Simulation summary

Q: What does DFT-PBEsol give for Cu2 Ni1 (space group Immm, orthorhombic)?
A: The conventional cell volume (6 atoms) is 65.75 Å³.

Task: estimate the optB86b-vdW result for Nb3 O16 Ti3 W2 (space group C2/m, monoclinic).
Answer: conventional cell volume (Z = 2) 540.0 Å³

Q: What does rev-vdW-DF2 give for iridium monoboride (space group I4_1md, tetragonal)?
A: The conventional cell volume is 85.20 Å³ and the number of formula units Z is 4.

Q: What does r²SCAN+rVV10 give for Cs1 Fe1 Sc1 Te3 (space group Cmcm, orthorhombic)?
A: The conventional cell volume is 793.2 Å³, the number of formula units Z is 4 and the volume per atom is 33.05 Å³.